Simulation summary

We ran r2SCAN on BaSrZn2O2Te2 [P3m1] (absolute temperature 300 K) and found that its median free path (heat carriers) is 23 nm, its median speed (heat carriers) is 1.7 km/s and its median lifetime (heat carriers) is 13 ps.
When CaCuP4O12 [C2/c] (absolute temperature 300 K) is calculated with r2SCAN, the median free path (heat carriers) is 12 nm and the median speed (heat carriers) is 2.8 km/s.
We ran r2SCAN on Sr2BiAlS5 [Cmc21] (absolute temperature 300 K) and found that its median free path (heat carriers) is 15 nm, its median speed (heat carriers) is 1.9 km/s and its median lifetime (heat carriers) is 7.9 ps.
We ran r2SCAN on mayenite electride (Ca6Al7O16) (absolute temperature 300 K) and found that its median free path (heat carriers) is 82 nm, its median speed (heat carriers) is 4.3 km/s and its median lifetime (heat carriers) is 12 ps.
We ran r2SCAN on orthorhombic Ca2Si [Pnma] (at 300 K) and found that its median free path (heat carriers) is 13 nm, its median speed (heat carriers) is 2.7 km/s and its median lifetime (heat carriers) is 4.2 ps.
We ran r2SCAN on Zr3Pt4Sb4 [I-42m] (at 300 K) and found that its median free path (heat carriers) is 100 nm, its median speed (heat carriers) is 2.1 km/s and its median lifetime (heat carriers) is 34 ps.
We ran r2SCAN+rVV10 on KMnSb [P4/nmm] (absolute temperature 300 K) and found that its median free path (heat carriers) is 30 nm, its median speed (heat carriers) is 1.8 km/s and its median lifetime (heat carriers) is 14 ps.
We ran r2SCAN+rVV10 on Cu2MgSiTe3S [Cm] (absolute temperature 600 K) and found that its median free path (heat carriers) is 55 nm, its median speed (heat carriers) is 2.0 km/s and its median lifetime (heat carriers) is 23 ps.
We ran r2SCAN+U on Ba2La2NiTe2O12 [R-3] (absolute temperature 600 K) and found that its median free path (heat carriers) is 19 nm, its median speed (heat carriers) is 2.7 km/s and its median lifetime (heat carriers) is 5.1 ps.
We ran r2SCAN on β-osmium tetraphosphide (absolute temperature 600 K) and found that its median free path (heat carriers) is 88 nm, its median speed (heat carriers) is 4.0 km/s and its median lifetime (heat carriers) is 20 ps.
When La4Ni3O8 [I4/mmm] (at 600 K) is calculated with r2SCAN+U, the median free path (heat carriers) is 5.0 nm, the median speed (heat carriers) is 2.8 km/s and the median lifetime (heat carriers) is 2.2 ps.
We ran r2SCAN+U on CrVAsO6 [P42nm] (absolute temperature 300 K) and found that its median free path (heat carriers) is 89 nm, its median speed (heat carriers) is 4.8 km/s and its median lifetime (heat carriers) is 15 ps.